First-principles data

| Formula | Space group | System | Theory | Remark | Result | experiment |
|---|---|---|---|---|---|---|
| Sc3Ni8Ge | R3m | - | DFT-r2SCAN | - | Im ε_inter at ħω = 0.5 eV 83; Im ε_inter at ħω = 0.75 eV 37; Im ε_inter at ħω = 1 eV 44; Im ε_inter at ħω = 1.25 eV 43; Im ε_inter at ħω = 1.5 eV 35; Im ε_inter at ħω = 2 eV 23 | - |
| CrCu2Cs2Te4 | C2/m | - | r²SCAN+rVV10 | - | Cu-3d N(EF) per eV per Cu atom 0.28; Cr-3d N(EF) per eV per Cr atom 0.071; Te-5s N(EF) per eV per Te atom 0.004; Te-5p N(EF) per eV per Te atom 0.47 | - |
| Mg2SiO4 (dimagnesium silicate) | I-42d | - | DFT-r2SCAN | - | formation energy -3.0 eV/atom | Mg2SiO4 (forsterite, Pnma): formation enthalpy -519.8 kcal/mol |
| Gd2B3C2 | Cmmm | (0 1 0) slab, 6.8 Å film | r²SCAN+SOC | doubtful: it includes the strain energy of another functional's geometry | specific surface energy 3.3 J/m^2 | - |
| WYCa2O6 | C2/m | - | r²SCAN+U | - | avg. Bader vol. (Ca) 12.4 Å³; avg. Bader vol. (Y) 12.1 Å³; avg. Bader vol. (W) 9.6 Å³; avg. Bader vol. (O) 14.3 Å³ | - |
| Ba2NpN3 | Cmme | - | DFT-r2SCAN | - | formation energy relative to the convex hull 11 meV/atom; E_coh 4.93 eV/atom; density 7.36 g/cm3; formation enthalpy with spin-orbit coupling -1.149 eV/atom | - |
| Cu3POSe3 | Cm | - | r²SCAN + spin-orbit coupling | The undoped crystal's own electrons and holes change the coefficient by 10 μV/K or more up to 10¹⁸ per cm³ at 600 K and up to 10¹⁹ at 900 K, and the second set's often at heavier doping and lower temperature too. Those values, of which some even have their sign reversed, hang on the gap, and on giving electrons and holes the same relaxation time. r2SCAN usually makes a gap too narrow. HSE06 gives these bands a gap of 1.28 eV | intrinsic Seebeck coefficient along the direction of highest electrical conductivity at 300 K -362 uV/K; intrinsic Seebeck coefficient along the direction of highest electrical conductivity at 600 K -213 uV/K; intrinsic Seebeck coefficient along the direction of highest electrical conductivity at 900 K -169 uV/K; Seebeck coeff. (intrinsic, 2nd most conductive direction, 300 K) -574 uV/K; Seebeck coeff. (intrinsic, 2nd most conductive direction, 600 K) -380 uV/K; Seebeck coeff. (intrinsic, 2nd most conductive direction, 900 K) -295 uV/K | - |
| P3121 Te(10-10) on F-43m TiCoSb(100) | - | - | r²SCAN+rVV10 with HSE06 band edges | - | valence band offset of Te with respect to TiCoSb 0.50 eV; conduction band offset of Te with respect to TiCoSb -0.49 eV | - |
| Sn4SeS3 | Pm | - | r²SCAN+rVV10 and r²SCAN | - | C11 36.3 GPa; C12 33.5 GPa; C13 18.8 GPa; C22 82.6 GPa; C23 15.8 GPa; C33 53.9 GPa | - |
| zinc-blende AlP | F-43m | - | DFT-r2SCAN | - | root-mean-square displacement of Al along one axis at 0 K 0.051 Å; root-mean-square displacement of P along one axis at 0 K 0.048 Å | - |
| non-crystalline As25Ge24Te51 | - | - | r²SCAN+rVV10 | a learned potential made the glass | harmonic vibrational heat capacity per unit mass at 100 K 0.186 J g⁻¹ K⁻¹; harmonic vibrational heat capacity per unit mass at 150 K 0.214 J g⁻¹ K⁻¹; harmonic vibrational heat capacity per unit mass at 200 K 0.227 J g⁻¹ K⁻¹; harmonic vibrational heat capacity per unit mass at 250 K 0.234 J g⁻¹ K⁻¹; harmonic vibrational heat capacity per unit mass at 300 K 0.237 J g⁻¹ K⁻¹; harmonic vibrational heat capacity per unit mass at 400 K 0.241 J g⁻¹ K⁻¹ | - |
| Pm-3m RbMnF3(111) on P-3m1 Mg3Nb6O11(0001) | - | - | r²SCAN+rVV10 | - | work of separation W_sep 1.51 J/m^2; minimum atom–atom distance between film and substrate 1.96 Å; interface dipole Δ -2.33 eV | - |
| shortite Na2Ca2C3O9 | - | - | DFT-r2SCAN | - | refractive index for polarisation parallel to the a-axis 1.579; refractive index for light polarized along the b axis 1.584; refractive index nc (E ∥ c) 1.546 | refractive index 1.555 (shortite, at 589 nm, single listed index) |
| In3Nb13 | Amm2 | (0 0 1) slab | DFT-r2SCAN | - | specific surface energy 1.8 J/m^2 | - |
| YAlO3 (yttrium monoaluminate) | P6_3cm | no spin | r²SCAN+rVV10 | - | density 4.70 g/cm3; E_coh 6.91 eV/atom | YAlO3 (perovskite, Pnma): density 5.35 g/cm³ (from unit-cell volume) |
| RbSnGeTe3 | Cmcm | - | r²SCAN+rVV10 | - | bulk resistivity times mean free path along the axis where the product is largest 973 ×10⁻¹⁶ Ω m² | - |
| Ga3NiCo | P2/m | - | DFT-r2SCAN | - | modulus of the nickel nuclear quadrupole coupling e²Qq/h 8.37 MHz; maximum nickel nuclear quadrupole resonance (NQR) frequency 4.28 MHz | - |
| trigonal CaMg2As2(0001)/hexagonal CaAgAs(10-10) interface | - | - | r²SCAN+rVV10 | - | work of separation W_sep 1.33 J/m^2; minimum atom–atom distance between film and substrate 2.60 Å; interface dipole Δ -0.969 eV | - |
| cubic antiperovskite rubidium auride oxide | - | positive charge carriers (holes) | r²SCAN + spin-orbit coupling | The undoped crystal's own electrons and holes change the coefficient by 10 μV/K or more up to 10¹⁹ per cm³ at 300 K, up to 10²⁰ at 600 K and up to 10²¹ at 900 K, and the second set's often at heavier doping and lower temperature too. Those values, of which some even have their sign reversed, hang on the gap, and on giving electrons and holes the same relaxation time. r2SCAN usually makes a gap too narrow. HSE06 gives these bands a gap of 0.94 eV | peak thermoelectric power factor per relaxation time at 300 K 51 ×10¹⁰ W/(m K² s); peak thermoelectric power factor per relaxation time at 600 K 89 ×10¹⁰ W/(m K² s); peak thermoelectric power factor per relaxation time at 900 K 88 ×10¹⁰ W/(m K² s) | - |
| Si | Cmcm | - | DFT-r2SCAN | - | avg. Bader vol. (Si) 22.1 Å³ | - |
| trigonal Se(10-10)/orthorhombic Sr2PdO3(001) interface | - | - | r²SCAN+rVV10 | - | work of separation W_sep 0.39 J/m^2; minimum atom–atom distance between film and substrate 2.58 Å; interface dipole Δ 1.00 eV | - |
| LaYCuSi3 | Fmmm | - | DFT-r2SCAN | - | optical reflectivity R at 450 nm 45 %; optical reflectivity R at 550 nm 45 %; optical reflectivity R at 633 nm 56 %; optical reflectivity R at 650 nm 57 % | - |
| AlTc2 | I4/mmm | - | DFT-r2SCAN | - | 400–700 nm absorption cross section per volume of a sphere in water in the small-particle limit 5.3 μm²/μm³; 700–1350 nm absorption cross section per volume of a sphere in water in the small-particle limit 2.9 μm²/μm³ | - |
| AlAs0.625P0.1875Sb0.1875/Ge on Ge(110) | - | - | HSE06 + spin-orbit coupling | - | valence band offset of AlAs0.625P0.1875Sb0.1875 with respect to Ge -0.953 eV; computed band gap Eg of AlAs0.625P0.1875Sb0.1875 1.553 eV; computed band gap Eg of Ge 0.716 eV | - |